Calculated properties

According to r²SCAN, CoRhZnAl (F-43m) has a log-log slope of magnetic moment versus volume of 2.23 and an incompressibility K of 169 GPa.
According to GGA-PBEsol, rhombohedral RbK2Cu3As2 (R-3m) has a cell volume per atom of 24.3 Å3/atom.
At the r²SCAN level, orthorhombic BaCdOS (Cmcm) shows a ρ_calc of 5.68 g/cm³ and an E_coh of 4.06 eV atom⁻¹.
At the r2SCAN+rVV10 level, hexagonal In2Ta3Se6 (P-6m2) shows a ρ_calc of 8.35 g/cm³.
According to GGA-PBEsol, the (110) facet of tetragonal FePt4 (I4/m) (4.3 Å film) has a calculated band gap of 0.00 eV.
At the PET-MAD-S 1.6 (machine-learned potential) level, trigonal Ga2Al2PSb3 (P3m1) shows a cell volume per atom of 26.8 Å3/atom.
According to GGA-PBEsol, tetragonal PbGeAs2 (I-42d) (on the lattice of CdGeAs2) has a lowest zone-center optical phonon frequency (negative if imaginary) of -71.91 1/cm.
According to r2SCAN+rVV10 shifted to the HSE06 gap, monoclinic CeAg2HgCl8 (P2/m) has a zero-frequency electronic refractive index of 2.13, an optical dielectric constant of 4.54, a n at 589 nm of 2.61, a Δn (long-wavelength limit) of 0.152, a Δn(589 nm) of 0.532 and a direct-transition absorption onset at α = 1 × 10⁴ cm⁻¹ of 2.11 eV.
At the r²SCAN level, orthorhombic Li11Ti24N36 (Cmm2) shows a K0 of 206 GPa.
According to r2SCAN + spin-orbit coupling, β-AgAlO2 (remark: The undoped crystal's own electrons and holes change the coefficient by 10 μV/K or more up to 10¹⁸ per cm³ at 900 K, and the second set's often at heavier doping and lower temperature too. Those values hang on the gap, and on giving electrons and holes the same relaxation time. r2SCAN usually makes a gap too narrow. HSE06 gives these bands a gap of 2.35 eV) has an intrinsic conductivity per unit relaxation time (σ/τ) at T = 900 K of 0.0078 ×10¹⁸ per Ω m s.
At the r²SCAN level, tetragonal Ti8Bi (I4/mmm) shows a Ti 3d partial density of states at the Fermi level per eV per Ti atom of 0.99, a Bi 6s partial density of states at the Fermi level per eV per Bi atom of 0.048 and a Bi 6p partial density of states at the Fermi level per eV per Bi atom of 0.26.
At the r2SCAN shifted to the HSE06 gap level, orthorhombic InGeF5 (Immm) shows a zero-frequency electronic refractive index of 1.60, an optical dielectric constant of 2.56, a n at 589 nm of 1.63, a Δn (long-wavelength limit) of 0.044, a Δn(589 nm) of 0.042 and an Abbe no. of 31.
According to r2SCAN+rVV10 with HSE06 band edges, a vanadium-on-nickel substitution in O1-NiO2 (P-3m1) (remark: further charges may be stable) has a (1+/0) charge transition level above the VBM of 1.61 eV and a (1+/0) charge transition level below the CBM of 0.87 eV.
At the r2SCAN+rVV10 level, hexagonal Pd2Si(10-10) on top of cubic ZrC(100) shows a separation work of 3.07 J/m^2, a minimum distance across the interface d_min of 1.90 Å and a contact potential difference (CPD) of 0.63 eV.
According to r2SCAN shifted to the HSE06 gap + spin-orbit coupling, tetragonal AgBiOSe (P4/nmm) has a zero-frequency electronic refractive index of 3.40, an optical dielectric constant of 11.5, a n at 589 nm of 4.11, a Δn (long-wavelength limit) of 0.173, a Δn(589 nm) of 0.243 and a direct-transition absorption onset at α = 1 × 10⁴ cm⁻¹ of 1.20 eV.
At the r2SCAN+U level, Ti2OF5 (P3221) shows a me* (DOS) of 1.3 m₀, an effective density of states in the conduction band at 300 K of 3.9e+19 cm⁻³, an energy separation to the next conduction band of the same spin of 0.00 eV, an energy separation to the opposite-spin conduction band minimum of 0.45 eV, a hole effective mass of 4.6 m₀ and a density of states effective mass of holes of 5.5 m₀.